Calculated properties

Task: estimate the DFT-LDA result for TiSSe (P63mc).
Answer: cell volume (6 atoms) 114.9 Å³

Q: What does SevenNet-0 (machine-learned potential) give for orthorhombic ScGa$_2$AlN$_4$ (No. 25)?
A: The volume of the conventional unit cell (8 atoms) is 96.89 Å³ and the volume per atom is 12.11 Å³.

Task: estimate the BLYP result for cubic Bi$_{12}$TiO$_{20}$ (No. 197).
Answer: cell volume (Z = 2) 1181 Å³

Task: estimate the r²SCAN result for tetragonal Nb$_3$Mo$_5$ (No. 123).
Answer: volume of the conventional unit cell (8 atoms) 131.4 Å³ and volume per atom 16.43 Å³

Q: What does HSE give for rhombohedral MoPd$_2$ (No. 166)?
A: The unit-cell volume (hexagonal axes, 9 atoms) is 134.3 Å³.

Q: What does TPSS give for L10 PtCd?
A: The unit-cell volume (2 atoms) is 34.22 Å³.

Q: What does r²SCAN give for monoclinic LiAg(SO$_4$)$_2$ (No. 14)?
A: The cell volume (24 atoms) is 298.3 Å³.

Q: What does PET-OMat-S (machine-learned potential) give for trigonal WMoN$_2$ (No. 156)?
A: The cell volume (4 atoms) is 47.46 Å³.

Q: What does PET-OMat-S (machine-learned potential) give for tetragonal CoNi$_2$Fe (No. 119)?
A: The unit-cell volume (8 atoms) is 88.13 Å³.

Task: estimate the r²SCAN result for Sr3VPO8 (R3m).
Answer: unit cell volume (hexagonal axes, 39 atoms) 524.3 Å³

Q: What does GGA-PBE give for orthorhombic In$_4$Ga$_4$P$_2$SbAs$_5$ (No. 42)?
A: The conventional cell volume is 1702 Å³ and the number of atoms in the cell is 64.

Q: What does r²SCAN give for ScInSe2 (R-3m)?
A: The cell volume (hexagonal axes, Z = 3) is 306.8 Å³.

Task: estimate the PET-OMat-S (machine-learned potential) result for trigonal Cd$_5$ZnS$_2$Se$_4$ (No. 156).
Answer: cell volume V (12 atoms) 330.9 Å³ and volume per atom 27.58 Å³

Task: estimate the r²SCAN result for ScTi3B5O (Cmcm).
Answer: volume of the conventional unit cell 377.2 Å³ and number of atoms in the cell 40

Task: estimate the OFR2 result for tetragonal NiAu$_4$Ag (No. 123).
Answer: unit cell volume 95.61 Å³ and number of atoms in the cell 6

Q: What does r²SCAN give for Fe2WO6 (Pbcn)?
A: The conventional cell volume (Z = 4) is 377.6 Å³.